First-principles data

1. Mg2Ga2SeS4 (P-3m1), scheme: MBD-FI, parts: layers: HSE06 without dispersion (on r²SCAN+rVV10's structures) exfoliation energy E$_{exf}$ at the HSE06 level with no vdW term -1.8 meV Å⁻²